We ran PBE0 on the In-Ga pair (In_{Ga}–Ga_{i}) in beta-Ga2O3 and found that its binding energy (positive if they attract) (In_Ga(0) + Ga_i(+3) → In_Ga–Ga_i(+3)) is 0.17 eV and its binding energy (positive if they attract) (In_Ga(0) + Ga_i(+1) → In_Ga–Ga_i(+1)) is 0.23 eV.